Ta2CN (space group P3m1, No. 156) by GGA-PBEsol → cell volume (4 atoms) 53.22 Å³
Sr2CuSO6 (space group I4/m, No. 87) by MACE-MPA-0 (machine-learned potential) (remark: doubtful: it relaxed to a cell whose proportions differ from the given one's by over 8%) → unit cell volume 224.0 Å³, number of atoms in the cell 20, volume per atom 11.20 Å³
Sr3ScInSb4 (space group Cc, No. 9) by r²SCAN → unit-cell volume 1268 Å³, number of atoms in the cell 36
HfTa3Si2 (space group Fmm2, No. 42) by mBEEF → volume of the conventional unit cell 386.3 Å³, number of atoms in the cell 24